Simulation summary

## RbKWS4 (space group P21/m, monoclinic)
r2SCAN+rVV10 results
distance to the next valence band: 0.00 eV

## Li8HfO6 (space group R-3, rhombohedral)
r2SCAN results
distance to the next valence band: 0.00 eV